- Mg4IrPt3 (P4/mmm): r2SCAN meta-GGA electric field gradient V_zz at Mg -0.33 ×10²¹ V/m², magnesium electric field gradient (EFG) asymmetry parameter 0.78, Mg quadrupolar coupling magnitude 1.58 MHz, max. NQR freq. (Mg) 0.434 MHz
- monoclinic intermetallic YMg5Pt6 (P2/m): r2SCAN meta-GGA electric field gradient V_zz at Y -5.15 ×10²¹ V/m², yttrium electric field gradient (EFG) asymmetry parameter 0.01
- tetragonal BaNi2As2 (I4/mmm): r2SCAN meta-GGA electric field gradient V_zz at Ba -5.05 ×10²¹ V/m², barium electric field gradient (EFG) asymmetry parameter 0.00, Ba quadrupolar coupling magnitude 28.8 MHz, max. NQR freq. (Ba) 14.4 MHz, electric field gradient V_zz at Ni 0.91 ×10²¹ V/m², nickel electric field gradient (EFG) asymmetry parameter 0.00
- hexagonal intermetallic ScZn5 (P6/mmm): r2SCAN meta-GGA electric field gradient V_zz at Sc 1.54 ×10²¹ V/m², scandium electric field gradient (EFG) asymmetry parameter 0.00, Sc quadrupolar coupling magnitude 8.17 MHz, max. NQR freq. (Sc) 1.75 MHz